tetragonal intermetallic Mn2NiPt9 (space group P4/mmm, tetragonal) was studied in r²SCAN, where its E_form equals -0.4 eV/atom.